| Crystal | Space group | Theory | Remark | Result |
|---|---|---|---|---|
| NaLi3F4 | Pm-3m | PBEsol | - | conventional cell volume (8 atoms) 76.18 Å³ |
| La2Sn2O7 | Fd-3m | r²SCAN | - | conventional cell volume (88 atoms) 1235 Å³ |
| C₁₆H₁₂BrNO | #2 | r2SCAN+rVV10 | - | conventional cell volume 616.9 Å³; number of atoms in the cell 62 |
| ZnAsSe | #164 | PBEsol | - | conventional cell volume 150.7 Å³; number of formula units Z 2 |
| BaAg3P | Cmcm | r²SCAN | - | conventional cell volume (Z = 24) 2714 Å³ |
| SrMg₂Bi₂ | #164 | PBE | - | conventional cell volume 164.8 Å³; number of formula units Z 1; volume per atom 32.97 Å³ |
| mixed-valence perovskite CsAuBr₃ | - | LDA | - | conventional cell volume 591.7 Å³; number of formula units Z 4; volume per atom 29.58 Å³ |
| Ba₃As₂Bi | #189 | optB88-vdW | - | conventional cell volume 472.0 Å³; number of formula units Z 2 |
| WMoGe₂Si₂ | #12 | PET-MAD-S 1.6 (machine-learned potential) | - | conventional cell volume 169.7 Å³; number of atoms in the cell 12 |
| Ca₂SrCuO₄ | #65 | LDA | - | conventional cell volume 215.8 Å³; number of formula units Z 2; volume per atom 13.49 Å³ |
| InGaSSe | #187 | SevenNet-0+D3(BJ) (machine-learned potential) | - | conventional cell volume 206.0 Å³; number of formula units Z 2 |
| Ba₃CaSn₂O₆ | #164 | r²SCAN | - | conventional cell volume (12 atoms) 229.0 Å³ |
| GaIn₃As₄ | #31 | PET-OMAD-S (machine-learned potential) | - | conventional cell volume 428.4 Å³; number of formula units Z 2 |
| BaYAgS₃ | #63 | r²SCAN | - | conventional cell volume (Z = 4) 586.8 Å³ |
| V₂MoO₈ | #35 | CHGNet 0.3.0 (machine-learned potential) | - | conventional cell volume 300.3 Å³; number of formula units Z 2 |
| Cs₂HgBiH | #11 | r2SCAN+rVV10 | - | conventional cell volume 385.2 Å³; number of formula units Z 2; volume per atom 38.52 Å³ |
| LiNbIr₈ | #8 | r²SCAN | - | conventional cell volume (40 atoms) 570.4 Å³ |
| MgCdZn4O6 | Cmmm | PBEsol | doubtful: it relaxed to a cell whose proportions differ from the given one's by over 8% | conventional cell volume (24 atoms) 248.5 Å³ |
| Co₆Zn₃SnPb₂ | #71 | MACE-MPA-0 (machine-learned potential) | - | conventional cell volume (24 atoms) 337.4 Å³; volume per atom 14.06 Å³ |
| Zn₅S₃Se₂ | #160 | MACE-MPA-0 (machine-learned potential) | - | conventional cell volume (hexagonal axes, 30 atoms) 648.1 Å³ |
| TaVSe₅ | #6 | MACE-MPA-0+D3(BJ) (machine-learned potential) | - | conventional cell volume 189.1 Å³; number of formula units Z 1 |
| Ba3SrIn4O10 | P1 | PBE | - | conventional cell volume 312.2 Å³; number of formula units Z 1 |
| NaInSn2Sb4 | I-42m | r²SCAN | - | conventional cell volume 584.6 Å³; number of formula units Z 2; volume per atom 36.54 Å³ |
| ZnAl2Se4 | I-4 | PBEsol | - | conventional cell volume (14 atoms) 329.5 Å³; volume per atom 23.53 Å³ |